1. Mg-Au-Ga compound Mg3Au3Ga2 [C2/m]: DFT (r2SCAN) mean Bader charge (Mg) 1.61 e, mean Bader charge (Au) -1.56 e, mean Bader charge (Ga) -0.07 e
2. BSb [F-43m], on the r2SCAN structure: B3LYP calculated least direct gap 3.76 eV
3. strontium indium aluminum oxide (SrInAlO4) [P2_1/m]: DFT (r2SCAN) net magnetic moment 0.00 μB/atom
4. La4P3F [Cmmm]: r2SCAN+rVV10 shear modulus 40.4 GPa, Young's modulus 102 GPa, Poisson ratio 0.26, density 5.44 g/cm³, hydrostatic bulk modulus 70.5 GPa, universal anisotropy index 0.66
5. RuPS [P2_1/c], O atom occupying a S lattice site (O(S)): r2SCAN with HSE06 band edges (remark: further charges may be stable) transition level above valence band (0/-1) 0.92 eV, transition level below conduction band (0/-1) 0.32 eV, transition level above valence band (-1/-2) 1.23 eV, transition level below conduction band (-1/-2) 0.00 eV
6. sulvanite-type VCu3Se4, Se-site vacancy (v(Se)), in the growth that favours it most: r2SCAN with HSE06 band edges (remark: further charges may be stable) formation energy with Fermi level at valence band top (charge +1) 1.84 eV, formation energy with Fermi level at valence band top (charge 0) 2.64 eV
7. BaNpTaO6 [P-31c]: DFT (r2SCAN) effective density of valence states at 300 K 2.8e+20 per cm³, distance to the next valence band of its spin 0.00 eV, distance to the valence top of the other spin 1.94 eV
8. GaTi2C MAX phase: DFT (r2SCAN) calculated band gap 0.00 eV
9. chalcopyrite AlGaN2: DFT (r2SCAN) elastic constant (C11) 296 GPa, elastic constant (C12) 158 GPa, elastic constant (C13) 158 GPa, elastic constant (C33) 298 GPa, elastic constant (C44) 177 GPa, elastic constant (C66) 176 GPa
10. B1 BaS: hybrid DFT (HSE06) formation energy -2.31 eV/atom; vs measured: formation enthalpy -460.2 kJ/mol, or -2.385 eV/atom (298.15 K)
11. PbGe2Cl6 [C2/m]: vdW-DF-cx hole mass (harmonic mean over directions) 6.914 m_e
12. Cu2MgGeSe4 [I-42m], +3% uniaxial strain along [001]: evGW0@r2SCAN calculated smallest direct gap 0.833 eV